Simulation summary

With r²SCAN+rVV10, we obtain for Ba4SeS3 [P2/m, No. 10] an electron effective mass for density of states calculations of 1.1 m0, a conduction-band effective DOS at 300 K of 2.8e+19 cm⁻³, an E_CB2 − E_CB1 of 0.01 eV, an effective mass of holes of 0.57 m0, a hole DOS effective mass of 0.82 m0 and a valence band effective density of states N_v at 300 K of 1.9e+19 cm⁻³.
With r²SCAN+rVV10, we obtain for C14H18O6 [P-1, No. 2] an electron effective mass for density of states calculations of 4.6 m0, a conduction-band effective DOS at 300 K of 2.5e+20 cm⁻³, an E_CB2 − E_CB1 of 0.21 eV, an effective mass of holes of 10 m0, a hole DOS effective mass of 11 m0 and a valence band effective density of states N_v at 300 K of 8.9e+20 cm⁻³.
Calculations on Hf3Ni4Sb4 [I-42m] with DFT (r2SCAN) yield an electron effective mass for density of states calculations of 2.0 m0, a conduction-band effective DOS at 300 K of 6.9e+19 cm⁻³, an E_CB2 − E_CB1 of 0.00 eV, an effective mass of holes of 0.75 m0, a hole DOS effective mass of 3.4 m0 and a valence band effective density of states N_v at 300 K of 1.6e+20 cm⁻³.
With DFT (r2SCAN), we obtain for KPdCmO3 [C2/m] an electron effective mass for density of states calculations of 2.4 m0, a conduction-band effective DOS at 300 K of 9.5e+19 cm⁻³, an energy offset of the next same-spin conduction band of 0.13 eV, an effective mass of holes of 3.3 m0, a hole DOS effective mass of 9.7 m0 and a valence band effective density of states N_v at 300 K of 7.6e+20 cm⁻³.
With r²SCAN+rVV10, we obtain for Au3VTe4 [P-43m] an electron effective mass for density of states calculations of 5.6 m0, a conduction-band effective DOS at 300 K of 3.3e+20 cm⁻³, an E_CB2 − E_CB1 of 0.08 eV, an effective mass of holes of 0.44 m0, a hole DOS effective mass of 0.91 m0 and a valence band effective density of states N_v at 300 K of 2.2e+19 cm⁻³.
Calculations on LiAsO3 [C2/c, No. 15] with DFT (r2SCAN) yield an electron effective mass for density of states calculations of 0.56 m0, a conduction-band effective DOS at 300 K of 1.1e+19 cm⁻³, an E_CB2 − E_CB1 of 1.02 eV, an effective mass of holes of 7.0 m0, a hole DOS effective mass of 8.9 m0 and a valence band effective density of states N_v at 300 K of 6.7e+20 cm⁻³.
Calculations on C18H20N2O14S2 [P-1, No. 2] with r²SCAN+rVV10 yield an electron effective mass for density of states calculations of 21 m0, a conduction-band effective DOS at 300 K of 2.5e+21 cm⁻³, an E_CB2 − E_CB1 of 1.43 eV, an effective mass of holes of 12 m0, a hole DOS effective mass of 12 m0 and a valence band effective density of states N_v at 300 K of 1.1e+21 cm⁻³.
With DFT (r2SCAN), we obtain for GaPO2S2 [P1, No. 1] an electron effective mass for density of states calculations of 2.0 m0, a conduction-band effective DOS at 300 K of 7.3e+19 cm⁻³, an E_CB2 − E_CB1 of 0.88 eV, an effective mass of holes of 1.4 m0, a hole DOS effective mass of 1.5 m0 and a valence band effective density of states N_v at 300 K of 4.7e+19 cm⁻³.
Calculations on Eu5(BO3)3F [Pnma] with DFT (r2SCAN) yield an electron effective mass for density of states calculations of 0.43 m0, a conduction-band effective DOS at 300 K of 7e+18 cm⁻³, an energy offset of the next same-spin conduction band of 0.40 eV, an energy distance to the bottom of the conduction band of opposite spin of 0.31 eV, a hole DOS effective mass of 30 m0 and a valence band effective density of states N_v at 300 K of 4.1e+21 cm⁻³.
Calculations on Ti2NiRuSb2 [I-42d, No. 122] with DFT (r2SCAN) yield an electron effective mass for density of states calculations of 1.7 m0, a conduction-band effective DOS at 300 K of 5.7e+19 cm⁻³, an E_CB2 − E_CB1 of 0.00 eV, an effective mass of holes of 0.99 m0, a hole DOS effective mass of 0.92 m0 and a valence band effective density of states N_v at 300 K of 2.2e+19 cm⁻³.
Calculations on EuY3(PO4)4 [Cm, No. 8] with DFT (r2SCAN) yield an electron effective mass for density of states calculations of 20 m0, a conduction-band effective DOS at 300 K of 2.3e+21 cm⁻³, an energy offset of the next same-spin conduction band of 3.74 eV, an effective mass of holes of 39 m0, a hole DOS effective mass of 17 m0 and a valence band effective density of states N_v at 300 K of 1.7e+21 cm⁻³.
Calculations on C18H24Cl2N4O2 [P-1] with r²SCAN+rVV10 yield an electron effective mass for density of states calculations of 6.2 m0, a conduction-band effective DOS at 300 K of 3.9e+20 cm⁻³, an E_CB2 − E_CB1 of 0.26 eV, an effective mass of holes of 8.1 m0, a hole DOS effective mass of 7.9 m0 and a valence band effective density of states N_v at 300 K of 5.6e+20 cm⁻³.
With DFT (r2SCAN), we obtain for Cd2Si(P2O7)2 [C2/c, No. 15] an electron effective mass for density of states calculations of 0.56 m0, a conduction-band effective DOS at 300 K of 1.1e+19 cm⁻³, an E_CB2 − E_CB1 of 0.79 eV, an effective mass of holes of 11 m0, a hole DOS effective mass of 14 m0 and a valence band effective density of states N_v at 300 K of 1.3e+21 cm⁻³.
With r²SCAN+U+rVV10, we obtain for Tl6MnCl8 [Fm-3m, No. 225] an electron effective mass for density of states calculations of 0.31 m0, a conduction-band effective DOS at 300 K of 4.3e+18 cm⁻³, an energy offset of the next same-spin conduction band of 0.39 eV, an energy distance to the bottom of the conduction band of opposite spin of 0.01 eV, an effective mass of holes of 0.65 m0 and a hole DOS effective mass of 0.87 m0.
With r²SCAN+U, we obtain for Sr2CrOsO6 [R-3, No. 148] an electron effective mass for density of states calculations of 4.9 m0, a conduction-band effective DOS at 300 K of 2.8e+20 cm⁻³, an energy offset of the next same-spin conduction band of 0.00 eV, an energy distance to the bottom of the conduction band of opposite spin of 1.11 eV, an effective mass of holes of 2.1 m0 and a hole DOS effective mass of 4.3 m0.
With DFT (r2SCAN), we obtain for monoclinic Cu2SiS3 an electron effective mass for density of states calculations of 0.32 m0, a conduction-band effective DOS at 300 K of 4.4e+18 cm⁻³, an E_CB2 − E_CB1 of 0.54 eV, an effective mass of holes of 1.2 m0, a hole DOS effective mass of 2.0 m0 and a valence band effective density of states N_v at 300 K of 7.4e+19 cm⁻³.
With DFT (r2SCAN), we obtain for Cd2ScPaO6 [R3, No. 146] an electron effective mass for density of states calculations of 0.53 m0, a conduction-band effective DOS at 300 K of 9.7e+18 cm⁻³, an E_CB2 − E_CB1 of 0.31 eV, an effective mass of holes of 4.3 m0, a hole DOS effective mass of 12 m0 and a valence band effective density of states N_v at 300 K of 1e+21 cm⁻³.
Calculations on BaSr2Np3N8 [R3m, No. 160] with DFT (r2SCAN) yield an electron effective mass for density of states calculations of 4.2 m0, a conduction-band effective DOS at 300 K of 2.1e+20 cm⁻³, an energy offset of the next same-spin conduction band of 0.00 eV, an energy distance to the bottom of the conduction band of opposite spin of 0.18 eV, an effective mass of holes of 24 m0 and a hole DOS effective mass of 13 m0.
With r²SCAN+rVV10, we obtain for NaCd2Cl5 [Cmcm, No. 63] an electron effective mass for density of states calculations of 0.46 m0, a conduction-band effective DOS at 300 K of 7.7e+18 cm⁻³, an E_CB2 − E_CB1 of 0.60 eV, an effective mass of holes of 1.4 m0, a hole DOS effective mass of 4.7 m0 and a valence band effective density of states N_v at 300 K of 2.6e+20 cm⁻³.
Calculations on SmCuPCl [R-3m, No. 166] with r²SCAN+rVV10 yield an electron effective mass for density of states calculations of 1.6 m0, a conduction-band effective DOS at 300 K of 5.1e+19 cm⁻³, an E_CB2 − E_CB1 of 0.80 eV, an effective mass of holes of 1.9 m0, a hole DOS effective mass of 3.3 m0 and a valence band effective density of states N_v at 300 K of 1.5e+20 cm⁻³.
With r²SCAN+U, we obtain for SrCa2CrF8 [Pmmm, No. 47] an electron effective mass for density of states calculations of 20 m0, a conduction-band effective DOS at 300 K of 2.2e+21 cm⁻³, an energy offset of the next same-spin conduction band of 1.28 eV, a hole DOS effective mass of 26 m0, a valence band effective density of states N_v at 300 K of 3.3e+21 cm⁻³ and a ΔE to next VB (same spin) of 0.50 eV.
Calculations on NaDySe2 [R-3m, No. 166] with r²SCAN+rVV10 yield an electron effective mass for density of states calculations of 1.3 m0, a conduction-band effective DOS at 300 K of 3.7e+19 cm⁻³, an E_CB2 − E_CB1 of 2.45 eV, an effective mass of holes of 0.75 m0, a hole DOS effective mass of 1.5 m0 and a valence band effective density of states N_v at 300 K of 4.5e+19 cm⁻³.
With DFT (r2SCAN), we obtain for ZnGa2SeS3 [P1, No. 1] an electron effective mass for density of states calculations of 0.23 m0, a conduction-band effective DOS at 300 K of 2.8e+18 cm⁻³, an E_CB2 − E_CB1 of 0.82 eV, an effective mass of holes of 0.79 m0, a hole DOS effective mass of 1.5 m0 and a valence band effective density of states N_v at 300 K of 4.7e+19 cm⁻³.
With r²SCAN+rVV10, we obtain for Cu4ZrTe4 [I-42m] an electron effective mass for density of states calculations of 1.6 m0, a conduction-band effective DOS at 300 K of 5.1e+19 cm⁻³, an E_CB2 − E_CB1 of 0.07 eV, an effective mass of holes of 0.92 m0, a hole DOS effective mass of 2.0 m0 and a valence band effective density of states N_v at 300 K of 7e+19 cm⁻³.